Simulation summary

r2SCAN run on Ca5TiSn4B10O30 [#2] finished: unit cell volume = 545.0 Å³, number of formula units Z = 1, volume per atom = 10.90 Å³
BLYP run on YO3 [#63] finished: unit cell volume (Z = 4) = 195.3 Å³
r²SCAN+rVV10 run on GaVF6 [R-3] finished: unit cell volume (hexagonal axes) = 277.4 Å³, number of formula units Z = 3
r²SCAN+rVV10 run on Ta2Te3 [#12] finished: unit cell volume (20 atoms) = 529.4 Å³